Simulation summary

r2SCAN run on TbMn4Fe8 (Fmm2) finished: conventional cell volume = 719.2 Å³, number of formula units Z = 4, volume per atom = 13.83 Å³